Calculated properties

Formula	Symmetry	System	Method	Result
TeO2	P-1	at 300 K	r²SCAN+rVV10	median phonon group velocity (heat-carrying modes, minimum-κ direction) 1.5 km s⁻¹; median τ of heat-carrying phonons along the direction of lowest κ 16 ps
Mg2 P2 Se6	R3̄	temperature: 300 K	r²SCAN+rVV10	median velocity of phonons carrying heat along the best-conducting direction 2.1 km s⁻¹; median lifetime of heat-carrying phonons along the direction of highest thermal conductivity 17 ps